compound; space group; theory; result
Ca2Rh5InB2; P4/mbm, #127; DFT (r2SCAN); "⟨V_Bader⟩(Ca) 11.5 Å³; ⟨V_Bader⟩(Rh) 18.1 Å³; ⟨V_Bader⟩(In) 16.9 Å³; ⟨V_Bader⟩(B) 7.7 Å³"
YNi4B2; P42/mnm; DFT (r2SCAN); "⟨V_Bader⟩(Y) 12.6 Å³; ⟨V_Bader⟩(Ni) 11.2 Å³; ⟨V_Bader⟩(B) 9.6 Å³"
KLiY2Te4; Cmcm, #63; r2SCAN+rVV10; "⟨V_Bader⟩(K) 21.9 Å³; ⟨V_Bader⟩(Li) 3.6 Å³; ⟨V_Bader⟩(Y) 16.7 Å³; ⟨V_Bader⟩(Te) 48.9 Å³"
WFe4Pt5; P4/mmm, #123; DFT (r2SCAN); "⟨V_Bader⟩(W) 13.2 Å³; ⟨V_Bader⟩(Fe) 10.2 Å³; ⟨V_Bader⟩(Pt) 17.6 Å³"